First-principles data

- BaCa₂P₂ [P3̄m1], uniaxial strain ∥ [112̄0]: +3%: DFT (PBEsol) (remark: without LO-TO splitting) ω_max(Γ) 242 cm^-1
- HfWO₅ [P2₁/c], spin polarization neglected: r2SCAN+rVV10 crystallographic density Dx 8.74 g cm⁻³, atomisation energy per atom 7.15 eV atom⁻¹
- Li₂CeSmSe₄ [P2/m]: DFT (r2SCAN) (remark: 4f levels left out) theoretical band gap 0.7 eV
- Ag2Sb [C2/c]: SOGGA11 compression modulus 65 GPa
- Sc₃Ni₄Sn₂ [P3̄m1]: DFT (r2SCAN) (remark: metallic, and in good metals electrons carry most of the heat) Pugh's ductility index (B/G) 2.56, speed of sound (longitudinal) 5.02 km s⁻¹, sound velocity vT (shear mode) 2.54 km s⁻¹, mean sound velocity vm 2.85 km s⁻¹, ΘD 339 K, minimum lattice contribution to the thermal conductivity 0.90 W/(m·K)
- Mg₄RhAg₃ [P4/mmm]: DFT (r2SCAN) absorptive part of the interband relative permittivity at 0.5 eV 93, absorptive part of the interband relative permittivity at 0.75 eV 60, absorptive part of the interband relative permittivity at 1 eV 36, absorptive part of the interband relative permittivity at 1.25 eV 24, absorptive part of the interband relative permittivity at 1.5 eV 17, absorptive part of the interband relative permittivity at 2 eV 11
- PtAg₃ [Pm3̄m], at 8 GPa: hybrid DFT (HSE06) lowest q = 0 optical phonon frequency ν_opt (minus sign if imaginary) 124.9 cm^-1
- Cu2MnSnTe3S [Cm]: r2SCAN+rVV10 Cu 3d orbital occupancy per atom 9.8, copper 3d band centre (filled states only, valence band top at zero) -2.22 eV, Mn 3d orbital occupancy per atom 5.4, manganese 3d band centre (filled states only, valence band top at zero) -3.48 eV, Sn 5s orbital occupancy per atom 1.4, tin 5s band centre (filled states only, valence band top at zero) -8.33 eV
- I4/mmm WSi2(001) on Fm-3m Pb(100): r2SCAN+rVV10 interface separation energy 1.83 J/m2, shortest interatomic distance across the interface 2.71 Å, ΔΦ (WSi₂ relative to Pb) 0.863 eV
- In2Se3-tet/HfNBr van der Waals heterostructure: r2SCAN+rVV10 with HSE06 band edges (remark: this method failed a lab check: barrier for holes) valence-band edge of HfNBr above that of In₂Se₃-tet -1.51 eV
- NaYSe₂ [R3̄m]: DFT (PBEsol) lowest q = 0 optical phonon frequency ν_opt (minus sign if imaginary) 123.1 cm^-1, lattice thermal conductivity at 300 K, averaged over x, y and z 4.047 W/(m·K), κL (⊥ c, 300 K) 5.186 W/(m·K), lattice thermal conductivity κL along c at 300 K 1.768 W/(m·K), κl,avg (300 K, no isotope scattering) 4.120 W/(m·K)
- Si→Te substitution at the TiSi(010)/Si(110) junction interface, areal density 1.59 × 10¹⁴ cm⁻²: DFT (r2SCAN) (remark: the contact is strongly strained; an idealized interface; this method failed its lab check) total energy with the impurity replacing Si in the interior of Si minus that with it at the main interface site 2.53 eV, substitutional impurity energy in the fifth atomic plane of silicon, referenced to the principal interfacial site 2.45 eV, E(Si site, 3rd atomic layer of Si) − E(main interface site) 1.81 eV, relative energy E_rel on a lattice site in the 1st atomic plane of Si (main interface site taken as zero) 0.00 eV, energy at the Si site in bulk TiSi relative to the main interface site 2.85 eV
- AgBO₂ [I4̄2d]: DFT (r2SCAN) (remark: signs depend on the cell's orientation) e14 component of the piezoelectric stress tensor -0.12 C/m², e36 component of the piezoelectric stress tensor 0.15 C/m²
- ZnPtF₅ [C2/c]: DFT (r2SCAN) cohesive energy with SOC 3.41 eV atom⁻¹
- In₃O₃N [R3̄m]: DFT (r2SCAN) ΔE_hull 42 meV atom⁻¹, atomisation energy per atom 4.24 eV atom⁻¹, crystallographic density Dx 7.03 g cm⁻³
- Ga₇NP₆ [I4̄m2]: GFN1-xTB (tight binding) (remark: without LO-TO splitting) ω_max(Γ) 381 cm^-1